Simulation summary

Within DFT (r2SCAN), Y₃Ag₄ (I4/mmm, tetragonal) is found to have a nearest-neighbour spacing d(Ag–Ag) of 3.03 angstrom and a closest Y–Ag contact distance of 3.05 angstrom.
Mg₂Ni₂Al (C2/c, monoclinic) was studied in DFT (r2SCAN), where its magnitude of CQ(Ni) equals 13.7 MHz, its Ni NQR frequency ν_NQR (highest line) equals 7.07 MHz, its electric field gradient Vzz at Al equals -3.41 ×10²¹ V/m², its aluminum electric field gradient (EFG) asymmetry parameter equals 0.44, its magnitude of CQ(Al) equals 12.1 MHz and its Al NQR frequency ν_NQR (highest line) equals 3.50 MHz.